DFT results

NiCr$_{2}$S$_{4}$ in P2$_{1}$/m by r2SCAN+rVV10 (remark: the magnetic order is undecided) → total magnetization per formula unit 0.00 μ_B
Fe2Sb3 in R-3c by PBEsol (remark: other calculations of this phase find no net moment) → total magnetic moment per formula unit 0.92 μB